First-principles data

Sr2MgS2I2 (I4/mmm, no. 139); DFT (r2SCAN); unit-cell volume: 414.8 Å³; number of atoms in the cell: 14; volume per atom: 29.63 Å³
MgHfPtZn (P42/mmc); PET-OMAD-S (machine-learned potential); unit-cell volume (Z = 2): 133.6 Å³; volume per atom: 16.70 Å³
HfGe3Si2N8 (R3m, no. 160); PET-OMat-S (machine-learned potential); unit-cell volume (hexagonal axes, 42 atoms): 432.2 Å³
Hg2Cd5Zn2Te3Se6 (C2, no. 5); r2SCAN+rVV10; unit-cell volume: 1037 Å³; number of atoms in the cell: 36; volume per atom: 28.80 Å³